Simulation summary

Cr2Ti2O7 in P-1; r2SCAN+U; volume of the unit cell (44 atoms): 450.1 Å³; volume per atom: 10.23 Å³
half-Heusler GdNiSb; PET-OMat-S (machine-learned potential); volume of the unit cell (Z = 4): 262.8 Å³
Al3NP2 in P3m1; r2SCAN; volume of the unit cell: 101.1 Å³; number of atoms in the cell: 6
Cr2Co3 in I4/mmm; SevenNet-l3i5 (machine-learned potential); volume of the unit cell (10 atoms): 107.3 Å³
Hf5Sn3C in P63/mcm; r2SCAN; volume of the unit cell (18 atoms): 350.1 Å³
MoGaAl in Amm2; r2SCAN; volume of the unit cell: 180.1 Å³; number of formula units Z: 4
SrAuLiSi2 in I-4m2; r2SCAN+SOC; volume of the unit cell (Z = 2): 193.0 Å³
MgTlBi in Pnma; r2SCANh; volume of the unit cell (Z = 4): 358.3 Å³
Sn3O in P4/mmm; r2SCAN; volume of the unit cell: 90.54 Å³; number of formula units Z: 1; volume per atom: 22.64 Å³
Cs2NaAlCl6 in Fm-3m; PBEsol; volume of the unit cell (40 atoms): 1064 Å³; volume per atom: 26.60 Å³
AuCuBrI in P3m1; PET-MAD-S 1.6+D3(BJ) (machine-learned potential); volume of the unit cell: 311.2 Å³; number of formula units Z: 3; volume per atom: 25.93 Å³
BaSrTi2O6 in P4mm; SevenNet-0 (machine-learned potential); volume of the unit cell (10 atoms): 129.6 Å³
HfTi3O8 in P-4m2; CHGNet 0.3.0 (machine-learned potential); volume of the unit cell (12 atoms): 127.2 Å³
MnFeAl2 in I4/mmm; r2SCAN; volume of the unit cell: 107.0 Å³; number of formula units Z: 2
Ti5Ru2O2 in I4/mmm; r2SCAN; volume of the unit cell (18 atoms): 225.7 Å³
cubic BaPbO3 in Pm-3m; r2SCAN; volume of the unit cell: 80.08 Å³; number of atoms in the cell: 5